Calculated properties

When Pb2NbSnSe6 in P4/mmm is calculated with DFT-PBE, the cell volume is 288.4 Å³ and the number of atoms in the cell is 10.

When Zr4CN3 in R-3m is calculated with DFT-PBE, the cell volume (hexagonal axes, Z = 3) is 296.8 Å³.